## BaPt$_2$S$_3$ (space group P4$_1$2$_1$2)
PBE results
unit cell volume: 587.5 Å³
number of atoms in the cell: 24

## Na2ZnSe2 (space group Ibam)
r2SCAN+rVV10 results
unit cell volume: 462.4 Å³
number of atoms in the cell: 20

## TiAu$_2$Cu (space group P4mm)
LDA results
unit cell volume (4 atoms): 60.30 Å³

## RbKS (space group Pnma)
PBEsol results
unit cell volume: 378.1 Å³
number of atoms in the cell: 12

## dititanium carbide (space group P4$_2$/mnm)
r2SCAN results
unit cell volume: 78.86 Å³
number of formula units Z: 2

## MgSc$_2$ZrO (space group P4/mmm)
mBEEF results
unit cell volume (Z = 1): 90.21 Å³

## InN (space group F-43m)
PBE results
unit cell volume: 128.7 Å³
number of formula units Z: 4
volume per atom: 16.09 Å³

## Ta$_6$C$_2$N (space group P312)
MACE-MPA-0 (machine-learned potential) results
unit cell volume (Z = 1): 124.4 Å³

## Bi$_3$SbS$_2$Te$_4$ (space group R3m)
PET-OMat-S+D3(BJ) (machine-learned potential) results
unit cell volume (hexagonal axes, Z = 3): 909.7 Å³

## ordered Ga$_{0.6}$Al$_{0.4}$As (space group R3m)
r2SCAN+D4 results
unit cell volume (hexagonal axes, 30 atoms): 676.8 Å³

## dihafnium silicide (space group I4/mcm)
LDA results
unit cell volume: 213.2 Å³
number of atoms in the cell: 12
volume per atom: 17.77 Å³

## PtMnO$_4$ (space group Cmmm)
PBE results
unit cell volume (12 atoms): 124.1 Å³

## CuInSn (space group I4mm)
PET-OMat-S (machine-learned potential) results
unit cell volume: 128.0 Å³
number of formula units Z: 2
volume per atom: 21.34 Å³

## NaTa$_2$O$_5$ (space group Cmmm)
MACE-MPA-0 (machine-learned potential) results
unit cell volume (Z = 2): 201.2 Å³
volume per atom: 12.57 Å³

## BaSc2SnO6 (space group R32)
PBEsol results
unit cell volume (hexagonal axes, 30 atoms): 398.1 Å³
volume per atom: 13.27 Å³

## TaMo2Pt (space group P42/mmc)
MACE-MPA-0 (machine-learned potential) results
unit cell volume: 129.3 Å³
number of formula units Z: 2

## Ca$_2$ZrTiO$_4$S$_2$ (space group I4mm)
PBE results
unit cell volume: 337.6 Å³
number of formula units Z: 2
volume per atom: 16.88 Å³

## Ca2PdCuN2 (space group Pmmm)
r2SCAN results
unit cell volume: 95.27 Å³
number of formula units Z: 1

## Tb5CuBi3 (space group P-62m)
r2SCAN+rVV10 results
unit cell volume: 473.2 Å³
number of atoms in the cell: 18

## Hf$_3$TiN$_4$ (space group Pmmm)
BLYP results
unit cell volume: 93.10 Å³
number of formula units Z: 1

## HfVO4 (space group I41md)
SevenNet-l3i5 (machine-learned potential) results
unit cell volume: 277.5 Å³
number of atoms in the cell: 24

## Mn$_2$Fe$_3$Co$_3$ (space group Pmmm)
r2SCAN results
unit cell volume (8 atoms): 94.48 Å³

## AgCu$_5$ (space group P$\bar{3}$m1)
PBEsol results
unit cell volume: 74.76 Å³
number of atoms in the cell: 6

## Na$_2$SrSe$_2$ (space group P$\bar{3}$m1)
r2SCAN results
unit cell volume: 138.4 Å³
number of formula units Z: 1
volume per atom: 27.69 Å³